DFT results

wurtz-stannite GaCd2AgSe4 by MACE-MPA-0 (machine-learned potential) => unit-cell volume 449.4 Å³, number of formula units Z 2, volume per atom 28.08 Å³
SnTe (space group #166) by rVV10 => unit cell volume (hexagonal axes, 12 atoms) 421.0 Å³
Nb2VFe (space group P4/mmm) by r2SCAN meta-GGA => cell volume V 60.44 Å³, number of atoms in the cell 4
MgUAsN (space group #129) by r2SCAN meta-GGA => volume of the unit cell 148.8 Å³, number of atoms in the cell 8